Simulation summary

1. WRuGe₂ [Fm3̄m, No. 225]: r2SCAN elastic Debye temperature 229.0 K
2. TiAl2 [Cmmm]: PBEsol elastic Debye temperature 641.4 K
3. TiSiC2 [P-4m2]: PBEsol elastic Debye temperature 590.5 K
4. TaIrCo₂ [P4/mmm, No. 123]: PBEsol elastic Debye temperature 453.8 K
5. ZrTaC₂ [P4/mmm, No. 123]: r2SCAN elastic Debye temperature 651.3 K
6. CuAu-ordered Ga₂AsP: PBEsol elastic Debye temperature 377.5 K
7. SiGe [R3̄m, No. 166]: PBEsol elastic Debye temperature 449.4 K
8. ZrTa₂C₃ [Immm, No. 71]: PBEsol elastic Debye temperature 626.7 K